DFT results

With PBEsol+DMFT, we obtain for C2 Ti1 Zr2 (P4/mbm) an electronic heat capacity coefficient γ of 12.870 mJ/(mol K²).
With r²SCAN, we obtain for ScHf2Zr7 (Immm) an energy above hull of 80 meV/atom, a cohesive energy of 5.60 eV/atom, a states at Fermi level of 0.94 per eV per atom, an unenhanced Sommerfeld coefficient of 22.1 mJ/(mol K²), a density of 7.47 g/cm³ and a formation energy with spin-orbit coupling of 0.055 eV/atom.
With r²SCAN, we obtain for zinc-blende SnGe an isochoric heat capacity (50 K) of 17.6 J/(mol K), an isochoric heat capacity (100 K) of 33.4 J/(mol K), an isochoric heat capacity (200 K) of 44.4 J/(mol K), an isochoric heat capacity (298 K) of 47.2 J/(mol K), an isochoric heat capacity (600 K) of 49.2 J/(mol K) and an isochoric heat capacity (1000 K) of 49.6 J/(mol K).
Calculations on Bi1 Sc3 Te2 (Immm) with r2SCAN+rVV10, harmonic yield a ratio of the lowest phonon gap's upper edge to its lower (1 if there is no gap) by r2SCAN of 1, a zero-point energy by r2SCAN of 24.0 meV per atom and a vibrational entropy at 298 K by r2SCAN of 241.2 J/(mol K).
Calculations on N7 Ru5 V1 Zr1 (R3m) with PBEsol+DMFT yield an electronic heat capacity coefficient γ of 29.02 mJ/(mol K²).
With PBEsol+DMFT, we obtain for Hf5TiS6 (P-62m) (+2% biaxial strain in the (0001) plane) an electronic heat capacity coefficient γ of 1.98 mJ/(mol K²).
Calculations on B8 Zr1 (Cm) with PET-MAD, harmonic, on a structure that the potential relaxed and DFT didn't yield a ratio of the lowest phonon gap's upper edge to its lower (1 if there is no gap) by a learned potential of 1.05, a zero-point energy by a learned potential of 112.5 meV per atom and a vibrational entropy at 298 K by a learned potential of 88.2 J/(mol K).
Calculations on V2Mn4Al3 (P-3m1) with r²SCAN yield an energy above hull of 15 meV/atom, a cohesive energy of 4.01 eV/atom, a states at Fermi level of 0.44 per eV per atom, an unenhanced Sommerfeld coefficient of 9.27 mJ/(mol K²) and a density of 5.32 g/cm³.
Calculations on Fe1 Ga1 Pt1 Rh1 (I4̄m2) with r²SCAN yield an energy above hull of 9 meV/atom, a cohesive energy of 5.18 eV/atom, a states at Fermi level of 0.23 per eV per atom, an unenhanced Sommerfeld coefficient of 2.16 mJ/(mol K²), a density of 12.69 g/cm³ and a formation energy with spin-orbit coupling of -0.516 eV/atom.
Calculations on ScHf5P6 (C2/m) with r²SCAN yield an energy above hull of 47 meV/atom, a cohesive energy of 6.12 eV/atom, a states at Fermi level of 0.37 per eV per atom, an unenhanced Sommerfeld coefficient of 10.6 mJ/(mol K²), a density of 8.67 g/cm³ and a formation energy with spin-orbit coupling of -1.435 eV/atom.
Calculations on Te-Ge glass (48 at.% Ge, balance Te) with r2SCAN+rVV10 (remark: a learned potential made the glass) yield a vibrational entropy at 300 K of 5.47 k_B per atom and a zero-point energy of 20.9 meV/atom.
Calculations on Bi1 Ta1 Ti2 (P4/mmm) with PET-OMAD-S (machine-learned potential) yield a lowest optical phonon at the zone centre (negative if imaginary) of 97.29 cm⁻¹, a mean linear thermal expansion coefficient at 300 K of 11.92 10⁻⁶/K, a thermal expansion coefficient across the c axis at 300 K of 6.558 10⁻⁶/K, a thermal expansion coefficient along the c axis at 300 K of 22.66 10⁻⁶/K, a mean Grüneisen parameter at 300 K of 1.902 and a heat capacity at constant pressure at 300 K of 97.04 J/(mol K).
With r2SCAN, harmonic, at constant volume, we obtain for V7Ge (Pm-3) a harmonic heat capacity at 298 K by r2SCAN of 180.8 J/(mol K).
Calculations on C6 Ti5 W1 (C2/m) with r²SCAN yield an energy above hull of 0.0 meV/atom, a cohesive energy of 7.29 eV/atom, a states at Fermi level of 0.28 per eV per atom, an unenhanced Sommerfeld coefficient of 8.0 mJ/(mol K²), a density of 6.77 g/cm³ and a formation energy with spin-orbit coupling of -0.865 eV/atom.
Calculations on Co3 Ni2 (P4/mmm) (+1.5% (110) biaxial strain) with PBEsol+DMFT yield an electronic heat capacity coefficient γ of 90.75 mJ/(mol K²).
Calculations on Ba2 Cu1 Ga4 Zn3 (P4̄m2) with r²SCAN yield an energy above hull of 69 meV/atom, a cohesive energy of 2.71 eV/atom, a states at Fermi level of 0.49 per eV per atom, an unenhanced Sommerfeld coefficient of 11.6 mJ/(mol K²) and a density of 6.25 g/cm³.
Calculations on Ba1 Ge6 Rh3 (Cmcm) with r²SCAN yield an energy above hull of 56 meV/atom, a cohesive energy of 4.63 eV/atom, a states at Fermi level of 0.34 per eV per atom, an unenhanced Sommerfeld coefficient of 8.0 mJ/(mol K²) and a density of 7.54 g/cm³.
Calculations on Ag2 Ca2 Si1 (C2/c) with r²SCAN yield an energy above hull of 63 meV/atom, a cohesive energy of 3.26 eV/atom, a states at Fermi level of 0.26 per eV per atom, an unenhanced Sommerfeld coefficient of 3.05 mJ/(mol K²) and a density of 4.81 g/cm³.
Calculations on P2 V1 W1 (P3̄m1) with PBEsol+DMFT yield an electronic heat capacity coefficient γ of 5.772 mJ/(mol K²).
Calculations on Au8 Cu4 Y1 (I4/mmm) with r2SCAN, harmonic, at constant volume yield a harmonic heat capacity at 298 K by r2SCAN of 316 J/(mol K).
Calculations on AuO (C2/c) with r²SCAN yield an energy above hull of 4 meV/atom, a cohesive energy of 3.25 eV/atom, a states at Fermi level of 0.19 per eV per atom, an unenhanced Sommerfeld coefficient of 0.88 mJ/(mol K²), a density of 11.04 g/cm³ and a formation energy with spin-orbit coupling of -0.132 eV/atom.
With r2SCAN+rVV10, we obtain for Ca1 La2 Se4 (I4̄2d) a vibrational entropy (50 K) of 33.6 J/(mol K), a vibrational entropy (100 K) of 104.3 J/(mol K), a vibrational entropy (200 K) of 207.9 J/(mol K), a vibrational entropy (298 K) of 273.7 J/(mol K), a vibrational entropy (600 K) of 394.1 J/(mol K) and a vibrational entropy (1000 K) of 482.3 J/(mol K).
With a learned potential, harmonic, at constant volume, without any electrons' part, on a structure that the potential relaxed and DFT didn't, we obtain for Ag3 Mg1 Y2 (P3̄m1) (at: M) a harmonic heat capacity at 298 K by a learned potential of 145.2 J/(mol K).
Calculations on Ir1 Si1 Ti1 (Pnma) with PET-OMAD-S (machine-learned potential) yield a lowest optical phonon at the zone centre (negative if imaginary) of 90.63 cm⁻¹, a mean linear thermal expansion coefficient at 300 K of 8.257 10⁻⁶/K, a mean Grüneisen parameter at 300 K of 1.963, a heat capacity at constant pressure at 300 K of 67.17 J/(mol K) and an entropy at 298.15 K of 80.94 J/(mol K).